DFT results

r²SCAN gives Ti<sub>3</sub>RuTe<sub>6</sub> (R-3, #148) a magnetic moment of 1.9 μB per formula unit. OFR2 predicts that MnNiTe (R3m) has a total magnetic moment per formula unit of 0.00 μB. r²SCAN gives NiGa<sub>2</sub> (I4/mmm, #139) a net magnetic moment of 0.00 μB per formula unit. r²SCAN predicts that Ho3VO6 (R-3) (remark: 4f moments left out; the magnetic order is undecided) has a net moment of 2.0 μB per formula unit. r²SCAN gives V<sub>3</sub>Cr (R-3m, #166) a total spin moment of 0.00 μB per formula unit. rev-vdW-DF2 predicts that BaCu (P63/mmc) has a total magnetic moment of 0.00 μB/formula unit. HSE06 gives NpSbS (P4/nmm, #129) (remark: another spin order may be lower) a net moment per formula unit of 3.92 μB. r²SCANh predicts that Ba5Ta4O15 (P-3m1) has a total spin moment of 0.00 μB per formula unit. r²SCAN gives Eu2Ir3Pt (R-3m) (remark: another spin order may be lower) a total spin moment per formula unit of 12.80 μB. r²SCAN+rVV10 gives GeTeS4 (C2) a total spin moment per formula unit of 0.00 μB. r²SCAN predicts that La2Bi2O7 (Fd-3m) has a net moment of 0.00 μB/formula unit. BEEF-vdW predicts that Ti4Ir2Co4NiPtAl4 (I-42m) (remark: another spin order may be lower) has a total magnetic moment of 4.20 μB/formula unit. LDA predicts that Fe2Ni3Pt (P4/mmm) (remark: another spin order may be lower) has a total spin moment of 7.20 μB/formula unit. HLE16 predicts that CuNb2O6 (P-1) (remark: not the ground state) has a magnetic moment of 1.00 μB per formula unit. HSE06+D3 predicts that matlockite (PbClF) (P4/nmm) has a magnetic moment of 0.00 μB per formula unit. r²SCAN+rVV10 gives RaSnS<sub>2</sub> (C2/m, #12) a net magnetic moment of 0.00 μB/formula unit.